Simulation summary

CaIrGaSn in Amm2 / DFT-r2SCAN / ρλ along the worst axis 27.6 ×10⁻¹⁶ Ω m²
BiGaAu2 in R-3m / DFT-r2SCAN / ρλ along the worst axis 10.0 ×10⁻¹⁶ Ω m²
Ga2Au8Ca in C2/m / DFT-r2SCAN / ρλ along the worst axis 19.5 ×10⁻¹⁶ Ω m²
InNb3C in Cmcm / DFT-r2SCAN / ρλ along the worst axis 27.1 ×10⁻¹⁶ Ω m²
Cu3Pt4Mn in I4/mmm / DFT-r2SCAN / ρλ along the worst axis 16.2 ×10⁻¹⁶ Ω m²
La6N5S in C2/m / DFT-r2SCAN / ρλ along the worst axis 38.1 ×10⁻¹⁶ Ω m²
Sn2Al3CoZr3 in P-62m / DFT-r2SCAN / ρλ along the worst axis 29.8 ×10⁻¹⁶ Ω m² / current spin polarisation P -23 %
TaW2Mo3 in P4/mmm / DFT-r2SCAN / ρλ along the worst axis 9.42 ×10⁻¹⁶ Ω m²
PtZr6As2 in P-62m / DFT-r2SCAN / ρλ along the worst axis 34.7 ×10⁻¹⁶ Ω m²
CuPt14Mo in P4/mmm / DFT-r2SCAN / ρλ along the worst axis 11.7 ×10⁻¹⁶ Ω m²
Ga7Ag2Sr3 in R-3m / DFT-r2SCAN / ρλ along the worst axis 19.7 ×10⁻¹⁶ Ω m²
ordered ScRh2In0.5Ga0.5 in P4/mmm / DFT-r2SCAN / ρλ along the worst axis 38.3 ×10⁻¹⁶ Ω m²
Ni2Zr4H9 in P-1 / DFT-r2SCAN / ρλ along the worst axis 30.2 ×10⁻¹⁶ Ω m²
AgPd3Mg2 in P4/mmm / DFT-r2SCAN / ρλ along the worst axis 14.4 ×10⁻¹⁶ Ω m²
SrNiIn5 in P4/mmm / DFT-r2SCAN / ρλ along the worst axis 18.9 ×10⁻¹⁶ Ω m²
Al4Fe5Mn in Pmm2 / DFT-r2SCAN / ρλ along the worst axis 45.4 ×10⁻¹⁶ Ω m²
RuV2Si in Ama2 / DFT-r2SCAN / ρλ along the worst axis 12.3 ×10⁻¹⁶ Ω m²
Sn3SbSe6 in P2_1/m / r2SCAN+rVV10 / ρλ along the worst axis 155 ×10⁻¹⁶ Ω m²
Mo2W3Ta2 in R-3m / DFT-r2SCAN / ρλ along the worst axis 11.9 ×10⁻¹⁶ Ω m²
AuPt3LaB in P6/mmm / DFT-r2SCAN / ρλ along the worst axis 18.7 ×10⁻¹⁶ Ω m²
In6MgCa5 in Immm / DFT-r2SCAN / ρλ along the worst axis 33.0 ×10⁻¹⁶ Ω m²
NiAgS2 in R-3m / DFT-r2SCAN / ρλ along the worst axis 323 ×10⁻¹⁶ Ω m²
Mg4Ga15Al in P4/mmm / DFT-r2SCAN / ρλ along the worst axis 10.0 ×10⁻¹⁶ Ω m²
ScPd2Au in Pmmn / DFT-r2SCAN / ρλ along the worst axis 18.4 ×10⁻¹⁶ Ω m²
Ta3Hf2Ge4 in P2_1/c / DFT-r2SCAN / ρλ along the worst axis 24.7 ×10⁻¹⁶ Ω m²
RhHoSi in Pnma / DFT-r2SCAN / ρλ along the worst axis 27.8 ×10⁻¹⁶ Ω m²
Sr2Au4Zn3Ge in P-4m2 / DFT-r2SCAN / ρλ along the worst axis 50.2 ×10⁻¹⁶ Ω m²
Pt3NiV12 in Pmmm / DFT-r2SCAN / ρλ along the worst axis 21.0 ×10⁻¹⁶ Ω m²
FeEu2SbO6 in C2/m / r2SCAN+U / ρλ along the worst axis 101 ×10⁻¹⁶ Ω m² / current spin polarisation P 100 %
MgCa3 in Cmcm / DFT-r2SCAN / ρλ along the worst axis 41.2 ×10⁻¹⁶ Ω m²
MnCr6V2 in C2/m / DFT-r2SCAN / ρλ along the worst axis 24.7 ×10⁻¹⁶ Ω m²
Ho6FeSb2 in P-62m / r2SCAN+rVV10 / ρλ along the worst axis 35.3 ×10⁻¹⁶ Ω m² / current spin polarisation P 16 %